First-principles data

Within BLYP, alpha-NaVO3 (C2/c) is found to have a cell volume (Z = 8) of 613.6 Å³ and a volume per atom of 15.34 Å³.
zinc-blende AlAs (F-43m) was studied in r2SCAN, where its unit cell volume equals 182.9 Å³ and its number of formula units Z equals 4.